Calculated properties

Ca2Pd2Sb (Fdd2) was studied in DFT (r2SCAN), where its modulus of rigidity (G) equals 24 GPa and its Young's modulus E equals 65 GPa. Within DFT (r2SCAN), ordered HfAs$_{0.5}$P$_{0.5}$ (P6$_3$/mmc) is found to have an occupied P 3p band center relative to the Fermi level of -4.65 eV. Within r2SCAN+rVV10, amorphous C49N28Si23 at 2.348 g/cm³ (remark: a learned potential made the glass; the alloy has partly unmixed) is found to have a harmonic heat capacity at 500 K of 1.10 kJ/(kg K) and a harmonic heat capacity at 600 K of 1.19 kJ/(kg K). Within DFT (r2SCAN), Cu$_2$ZnSiSe$_4$ (Pmn2$_1$) is found to have a powder d$_{eff}$ of 17.9 pm/V, a d$_{max}$ for E(2ω) ∥ E(ω) of 43.1 pm/V and a Miller coefficient of 0.052 pm/V. Within AMSET (on r2SCAN's bands), AgCd2BO4 (I-42m) is found to have a photodiode electron mobility μ$_n$ of 99.7 cm2/V·s and a μ$_h$ (photodiode) of 4.6 cm2/V·s. Within r2SCAN+rVV10 with HSE06 band edges, Fm-3m NaI(100) on P3121 Te(10-10) is found to have a valence band offset of NaI with respect to Te of -1.48 eV and a conduction band offset of NaI with respect to Te of 2.57 eV. Within hybrid DFT (HSE06), Fe$_2$Co$_3$Sn (P$\bar{3}$m1) is found to have a mean atomic volume of 12.9 Å³/atom. BaRh$_4$Sn$_6$ (I$\bar{4}$2m) was studied in DFT (r2SCAN), where its electronic density of states N(E$_F$) with SO coupling equals 0.29 per eV per atom.